DFT results

[DFT (r2SCAN)] hexagonal Lu3Au2Al4 (space group P-62m): volume of the conventional unit cell (9 atoms) = 179.6 Å³
[DFT (r2SCAN)] K3Ba2AmO6 (space group C2/m): volume of the conventional unit cell (24 atoms) = 458.4 Å³
[r2SCAN+rVV10] orthorhombic Ca8SnN2 (space group Immm): volume of the conventional unit cell = 613.1 Å³, number of atoms in the cell = 22
[DFT (LDA)] tetragonal GaBP2 (space group P-4m2): volume of the conventional unit cell (4 atoms) = 61.45 Å³
[DFT (r2SCAN)] monoclinic Sn2SiGeS4Se4 (space group C2): volume of the conventional unit cell (24 atoms) = 670.8 Å³
[DFT (LDA)] tetragonal Pd2NiGa (space group P4/mmm): volume of the conventional unit cell (Z = 1) = 51.65 Å³, volume per atom = 12.91 Å³
[PET-OMat-S (machine-learned potential)] orthorhombic Mg3ScS4 (space group Cmmm): volume of the conventional unit cell = 287.1 Å³, number of atoms in the cell = 16
[DFT (PBEsol)] monoclinic HfZr3Si4 (space group Pm): volume of the conventional unit cell (8 atoms) = 137.0 Å³, volume per atom = 17.13 Å³